{"formula": "AlNdNi", "sg": "P-62m", "xc": "r²SCAN", "shear modulus [GPa]": 37.4, "elastic modulus [GPa]": 98.2, "Poisson ratio (ν)": 0.31, "crystallographic density Dx [g/cm³]": 6.61, "bulk modulus of elasticity [GPa]": 86.5, "elastic anisotropy index Aᵁ": 0.38}
{"formula": "Sn4SeS3", "sg": "Pm", "xc": "r2SCAN+rVV10", "shear modulus [GPa]": 21.2, "elastic modulus [GPa]": 52.1, "Poisson ratio (ν)": 0.23, "crystallographic density Dx [g/cm³]": 5.34, "bulk modulus of elasticity [GPa]": 30.2, "elastic anisotropy index Aᵁ": 1.7}
{"formula": "Na2O5Os", "sg": "Cc", "xc": "r²SCAN", "shear modulus [GPa]": 13.6, "elastic modulus [GPa]": 35.9, "Poisson ratio (ν)": 0.32, "crystallographic density Dx [g/cm³]": 4.70, "bulk modulus of elasticity [GPa]": 30.2, "elastic anisotropy index Aᵁ": 1.5}
{"formula": "Mo6Ta2W", "sg": "C2/m", "xc": "r²SCAN", "shear modulus [GPa]": 116, "elastic modulus [GPa]": 303, "Poisson ratio (ν)": 0.31, "crystallographic density Dx [g/cm³]": 12.8, "bulk modulus of elasticity [GPa]": 263, "elastic anisotropy index Aᵁ": 0.23}